Simulation summary

formula & symmetry & functional & result \\
\hline
NbWMo$_2$ & Immm, #71 & r²SCAN & unit cell volume (Z = 2) 129.8 Å³ \\
Y$_2$N & I4$_1$/amd, #141 & PET-OMat-S (machine-learned potential) & volume of the unit cell (Z = 4) 250.4 Å³ \\
BaMg$_2$Sn$_2$ & P4/nmm, #129 & r²SCAN & unit cell volume (10 atoms) 292.5 Å³; volume per atom 29.25 Å³ \\
BeTeO$_4$ & I$\bar{4}$, #82 & MACE-MPA-0 (machine-learned potential) & volume of the conventional unit cell (Z = 2) 177.6 Å³ \\
Tl2BiAsTe4 & P2/m & r²SCAN & unit cell volume (8 atoms) 267.7 Å³ \\
La$_3$Y$_3$TaNbSe$_{14}$ & P1, #1 & MACE-MPA-0 (machine-learned potential) & volume of the unit cell 593.5 Å³; number of formula units Z 1 \\
In$_2$PSb & R3m, #160 & PET-OMat-S (machine-learned potential) & unit-cell volume (hexagonal axes) 376.3 Å³; number of formula units Z 3 \\
LiCdSb & P6$_3$mc, #186 & r²SCAN+rVV10 & unit cell volume (Z = 2) 144.2 Å³ \\
MgZn$_5$O$_6$ & C222, #21 & PET-OMAD-S (machine-learned potential) & unit cell volume (24 atoms) 283.6 Å³ \\
Ti$_3$Mo$_3$Ge$_2$Si & P$\bar{6}$2m, #189 & PET-MAD-S 1.6 (machine-learned potential) & conventional cell volume 139.0 Å³; number of atoms in the cell 9 \\
chalcopyrite ZnSnP2 & I-42d & PET-OMat-S (machine-learned potential) & unit cell volume (16 atoms) 371.4 Å³ \\
CeNi$_2$Si$_2$ & I4/mmm, #139 & GGA-PBEsol & unit-cell volume 150.0 Å³; number of formula units Z 2 \\
alpha-tungsten disilicide & - & r²SCAN & unit cell volume 80.25 Å³; number of atoms in the cell 6 \\
thorium sesquisulfide & Pnma, #62 & r²SCAN+rVV10 & unit cell volume (20 atoms) 464.0 Å³ \\
silicon diselenide & I$\bar{4}$2d, #122 & PET-MAD-S 1.6 (machine-learned potential) & unit-cell volume (12 atoms) 313.8 Å³ \\
CaRhN & P4/mmm, #123 & r²SCAN & cell volume V (Z = 1) 48.22 Å³ \\
In$_2$GaAlAs$_4$ & Cm, #8 & GGA-PBEsol & volume of the conventional unit cell (16 atoms) 404.8 Å³ \\
V$_3$Re$_3$OsGe & R$\bar{3}$m, #166 & r²SCAN & cell volume (hexagonal axes) 330.7 Å³; number of formula units Z 3 \\
Cs$_2$AlH$_4$F & P4/mmm, #123 & HSE & volume of the unit cell (8 atoms) 162.1 Å³; volume per atom 20.26 Å³ \\
lead(II) iodide & I$\bar{4}$2d, #122 & r²SCAN+rVV10 & cell volume V 593.3 Å³; number of atoms in the cell 12 \\
Cu2HgSnSeS3 & Cm, #8 & SOGGA & conventional cell volume 341.8 Å³; number of formula units Z 2 \\
NiAu$_3$In$_8$ & Pm$\bar{3}$m, #221 & r²SCAN & unit-cell volume (Z = 1) 270.4 Å³ \\
Cd$_2$MgSeTe$_2$ & Imm2, #44 & r²SCAN-L & unit cell volume 387.1 Å³; number of formula units Z 2 \\
AgScP$_2$Se$_6$ & P$\bar{3}$1c, #163 & r²SCAN+D4 & cell volume 490.0 Å³; number of formula units Z 2 \\
tin monophosphide & Cm, #8 & r²SCAN+rVV10 & volume of the unit cell 212.9 Å³; number of atoms in the cell 8; volume per atom 26.61 Å³ \\
NbNi$_4$Ga & C2/m, #12 & SevenNet-0 (machine-learned potential) & unit cell volume (12 atoms) 149.4 Å³ \\
In$_5$Al$_3$N$_8$ & Cmm2, #35 & PET-MAD-S 1.6 (machine-learned potential) & unit cell volume 430.0 Å³; number of formula units Z 2 \\
rutile GeO2 & P42/mnm & GGA-PBEsol & volume of the conventional unit cell (6 atoms) 56.55 Å³; volume per atom 9.425 Å³ \\
BiAl(BO3)2 & C2 & PBE0 & volume of the unit cell (20 atoms) 287.2 Å³ \\
Li$_3$Te & Pm$\bar{3}$m, #221 & r²SCAN & cell volume 73.29 Å³; number of formula units Z 1 \\
Mg$_7$Se$_3$Te$_4$ & R3m, #160 & GGA-PBEsol & unit-cell volume (hexagonal axes) 1265 Å³; number of atoms in the cell 42; volume per atom 30.12 Å³ \\
holmium(III) oxide & C2/m, #12 & r²SCAN & unit cell volume (Z = 6) 402.3 Å³; volume per atom 13.41 Å³ \\